Computed values

- K2NaGaAs2 in Ibam, holes: HSE06+SOC thermoelectric power at 900 K and a carrier density of 1e+18 cm⁻³ 753 uV/K, thermoelectric power at 900 K and a carrier density of 1e+19 cm⁻³ 555 uV/K, thermoelectric power at 900 K and a carrier density of 1e+20 cm⁻³ 359 uV/K, thermoelectric power at 900 K and a carrier density of 1e+21 cm⁻³ 180 uV/K
- ZrCuSiAs-type ZnLaAsO in P4/nmm, hole carriers: r²SCAN+SOC (remark: The undoped crystal's own electrons and holes change the coefficient by 10 μV/K or more up to 10¹⁸ per cm³ at 900 K, and the second set's often at heavier doping and lower temperature too. Those values hang on the gap, and on giving electrons and holes the same relaxation time. r2SCAN usually makes a gap too narrow. HSE06 gives these bands a gap of 1.21 eV) thermoelectric power at 900 K and a carrier density of 1e+18 cm⁻³ 362 uV/K, thermoelectric power at 900 K and a carrier density of 1e+19 cm⁻³ 461 uV/K, thermoelectric power at 900 K and a carrier density of 1e+20 cm⁻³ 275 uV/K, thermoelectric power at 900 K and a carrier density of 1e+21 cm⁻³ 109 uV/K
- Pt2NiSe6 in C2/m, hole carriers: HSE06+SOC thermoelectric power at 900 K and a carrier density of 1e+18 cm⁻³ -88 uV/K, thermoelectric power at 900 K and a carrier density of 1e+19 cm⁻³ -79 uV/K, thermoelectric power at 900 K and a carrier density of 1e+20 cm⁻³ 13 uV/K, thermoelectric power at 900 K and a carrier density of 1e+21 cm⁻³ 68 uV/K
- ScBaSe2F in P4/mmm, hole carriers: r²SCAN+SOC thermoelectric power at 900 K and a carrier density of 1e+18 cm⁻³ 613 uV/K, thermoelectric power at 900 K and a carrier density of 1e+19 cm⁻³ 417 uV/K, thermoelectric power at 900 K and a carrier density of 1e+20 cm⁻³ 238 uV/K, thermoelectric power at 900 K and a carrier density of 1e+21 cm⁻³ 129 uV/K
- HfPtSr2O6 in C2/m, CB electrons: r²SCAN+SOC thermoelectric power at 900 K and a carrier density of 1e+18 cm⁻³ -736 uV/K, thermoelectric power at 900 K and a carrier density of 1e+19 cm⁻³ -538 uV/K, thermoelectric power at 900 K and a carrier density of 1e+20 cm⁻³ -340 uV/K, thermoelectric power at 900 K and a carrier density of 1e+21 cm⁻³ -155 uV/K
- ZnLa2BaO5 in I4/mcm, CB electrons: HSE06+SOC thermoelectric power at 900 K and a carrier density of 1e+18 cm⁻³ -620 uV/K, thermoelectric power at 900 K and a carrier density of 1e+19 cm⁻³ -422 uV/K, thermoelectric power at 900 K and a carrier density of 1e+20 cm⁻³ -230 uV/K, thermoelectric power at 900 K and a carrier density of 1e+21 cm⁻³ -73 uV/K
- ordered GaAs0.875P0.125 in F-43m, hole carriers: r²SCAN+SOC thermoelectric power at 900 K and a carrier density of 1e+18 cm⁻³ 622 uV/K, thermoelectric power at 900 K and a carrier density of 1e+19 cm⁻³ 430 uV/K, thermoelectric power at 900 K and a carrier density of 1e+20 cm⁻³ 245 uV/K, thermoelectric power at 900 K and a carrier density of 1e+21 cm⁻³ 104 uV/K
- barium carbide in C2/c, CB electrons: r²SCAN+SOC thermoelectric power at 900 K and a carrier density of 1e+18 cm⁻³ -579 uV/K, thermoelectric power at 900 K and a carrier density of 1e+19 cm⁻³ -382 uV/K, thermoelectric power at 900 K and a carrier density of 1e+20 cm⁻³ -194 uV/K
- erbium phosphide in Fm-3m, hole carriers: HSE06 thermoelectric power at 900 K and a carrier density of 1e+18 cm⁻³ -14 uV/K, thermoelectric power at 900 K and a carrier density of 1e+19 cm⁻³ -13 uV/K, thermoelectric power at 900 K and a carrier density of 1e+20 cm⁻³ -8 uV/K, thermoelectric power at 900 K and a carrier density of 1e+21 cm⁻³ 36 uV/K
- GaAgCaF6 in P-31c, CB electrons: r²SCAN+SOC thermoelectric power at 900 K and a carrier density of 1e+18 cm⁻³ -560 uV/K, thermoelectric power at 900 K and a carrier density of 1e+19 cm⁻³ -363 uV/K, thermoelectric power at 900 K and a carrier density of 1e+20 cm⁻³ -179 uV/K
- Zn3In2S6 in P3m1, holes: r²SCAN+SOC (remark: The undoped crystal's own electrons and holes change the coefficient by 10 μV/K or more up to 10¹⁹ per cm³ at 600 K and up to 10¹⁹ at 900 K, and the second set's often at heavier doping and lower temperature too. Those values, of which some even have their sign reversed, hang on the gap, and on giving electrons and holes the same relaxation time. r2SCAN usually makes a gap too narrow. HSE06 gives these bands a gap of 0.74 eV) thermoelectric power at 900 K and a carrier density of 1e+18 cm⁻³ -84 uV/K, thermoelectric power at 900 K and a carrier density of 1e+19 cm⁻³ 83 uV/K, thermoelectric power at 900 K and a carrier density of 1e+20 cm⁻³ 227 uV/K, thermoelectric power at 900 K and a carrier density of 1e+21 cm⁻³ 53 uV/K
- BaSrZr2O6 in Cmmm, holes: HSE06+SOC thermoelectric power at 900 K and a carrier density of 1e+18 cm⁻³ 843 uV/K, thermoelectric power at 900 K and a carrier density of 1e+19 cm⁻³ 644 uV/K, thermoelectric power at 900 K and a carrier density of 1e+20 cm⁻³ 447 uV/K, thermoelectric power at 900 K and a carrier density of 1e+21 cm⁻³ 255 uV/K
- AuRbBr3 in C2/m, hole carriers: r²SCAN+SOC (remark: The undoped crystal's own electrons and holes change the coefficient by 10 μV/K or more up to 10¹⁹ per cm³ at 600 K and up to 10²⁰ at 900 K, and the second set's often at heavier doping and lower temperature too. Those values, of which some even have their sign reversed, hang on the gap, and on giving electrons and holes the same relaxation time. r2SCAN usually makes a gap too narrow. HSE06 gives these bands a gap of 0.76 eV) thermoelectric power at 900 K and a carrier density of 1e+18 cm⁻³ -62 uV/K, thermoelectric power at 900 K and a carrier density of 1e+19 cm⁻³ 76 uV/K, thermoelectric power at 900 K and a carrier density of 1e+20 cm⁻³ 250 uV/K, thermoelectric power at 900 K and a carrier density of 1e+21 cm⁻³ 86 uV/K
- Pt2Li5H9 in I4/mcm, CB electrons: r²SCAN+SOC (remark: The undoped crystal's own electrons and holes change the coefficient by 10 μV/K or more up to 10¹⁸ per cm³ at 300 K, up to 10¹⁹ at 600 K and up to 10²⁰ at 900 K, and the second set's often at heavier doping and lower temperature too. Those values hang on the gap, and on giving electrons and holes the same relaxation time. r2SCAN usually makes a gap too narrow. HSE06 gives these bands a gap of 0.78 eV) thermoelectric power at 900 K and a carrier density of 1e+18 cm⁻³ -108 uV/K, thermoelectric power at 900 K and a carrier density of 1e+19 cm⁻³ -125 uV/K, thermoelectric power at 900 K and a carrier density of 1e+20 cm⁻³ -138 uV/K
- zirconium tungstate in P-3m1, CB electrons: HSE06+SOC thermoelectric power at 900 K and a carrier density of 1e+18 cm⁻³ -703 uV/K, thermoelectric power at 900 K and a carrier density of 1e+19 cm⁻³ -506 uV/K, thermoelectric power at 900 K and a carrier density of 1e+20 cm⁻³ -312 uV/K, thermoelectric power at 900 K and a carrier density of 1e+21 cm⁻³ -143 uV/K
- potassium hexacyanoplatinate(IV) in P-31m, CB electrons: HSE06+SOC (remark: The electrons are so heavy that they may hop rather than move in bands, which the calculation assumes) thermoelectric power at 900 K and a carrier density of 1e+18 cm⁻³ -799 uV/K, thermoelectric power at 900 K and a carrier density of 1e+19 cm⁻³ -600 uV/K, thermoelectric power at 900 K and a carrier density of 1e+20 cm⁻³ -401 uV/K, thermoelectric power at 900 K and a carrier density of 1e+21 cm⁻³ -197 uV/K
- Bi2Ba3TeO9 in P-3c1, hole carriers: HSE06+SOC thermoelectric power at 900 K and a carrier density of 1e+18 cm⁻³ 722 uV/K, thermoelectric power at 900 K and a carrier density of 1e+19 cm⁻³ 523 uV/K, thermoelectric power at 900 K and a carrier density of 1e+20 cm⁻³ 325 uV/K, thermoelectric power at 900 K and a carrier density of 1e+21 cm⁻³ 127 uV/K
- Mg2SrBa3Si4O14 in Cm, CB electrons: r²SCAN+SOC thermoelectric power at 900 K and a carrier density of 1e+18 cm⁻³ -541 uV/K, thermoelectric power at 900 K and a carrier density of 1e+19 cm⁻³ -345 uV/K, thermoelectric power at 900 K and a carrier density of 1e+20 cm⁻³ -162 uV/K
- LaOS in Cmce, CB electrons: HSE06+SOC thermoelectric power at 900 K and a carrier density of 1e+18 cm⁻³ -785 uV/K, thermoelectric power at 900 K and a carrier density of 1e+19 cm⁻³ -586 uV/K, thermoelectric power at 900 K and a carrier density of 1e+20 cm⁻³ -388 uV/K, thermoelectric power at 900 K and a carrier density of 1e+21 cm⁻³ -189 uV/K
- KNO2 in Cm, electrons: HSE06+SOC (remark: The electrons are so heavy that they may hop rather than move in bands, which the calculation assumes) thermoelectric power at 900 K and a carrier density of 1e+18 cm⁻³ -859 uV/K, thermoelectric power at 900 K and a carrier density of 1e+19 cm⁻³ -660 uV/K, thermoelectric power at 900 K and a carrier density of 1e+20 cm⁻³ -462 uV/K, thermoelectric power at 900 K and a carrier density of 1e+21 cm⁻³ -262 uV/K
- gallium niobate in I-4, CB electrons: HSE06+SOC thermoelectric power at 900 K and a carrier density of 1e+18 cm⁻³ -739 uV/K, thermoelectric power at 900 K and a carrier density of 1e+19 cm⁻³ -541 uV/K, thermoelectric power at 900 K and a carrier density of 1e+20 cm⁻³ -346 uV/K, thermoelectric power at 900 K and a carrier density of 1e+21 cm⁻³ -169 uV/K
- MgAg2GeS4 in Pmn2_1, CB electrons: HSE06+SOC thermoelectric power at 900 K and a carrier density of 1e+18 cm⁻³ -462 uV/K, thermoelectric power at 900 K and a carrier density of 1e+19 cm⁻³ -268 uV/K, thermoelectric power at 900 K and a carrier density of 1e+20 cm⁻³ -111 uV/K
- MgHg2Cd2Te5 in I-4m2, holes: HSE06+SOC thermoelectric power at 900 K and a carrier density of 1e+18 cm⁻³ 485 uV/K, thermoelectric power at 900 K and a carrier density of 1e+19 cm⁻³ 414 uV/K, thermoelectric power at 900 K and a carrier density of 1e+20 cm⁻³ 225 uV/K, thermoelectric power at 900 K and a carrier density of 1e+21 cm⁻³ 76 uV/K
- cristobalite-type boron phosphate in I-4, CB electrons: r²SCAN+SOC thermoelectric power at 900 K and a carrier density of 1e+18 cm⁻³ -562 uV/K, thermoelectric power at 900 K and a carrier density of 1e+19 cm⁻³ -365 uV/K, thermoelectric power at 900 K and a carrier density of 1e+20 cm⁻³ -179 uV/K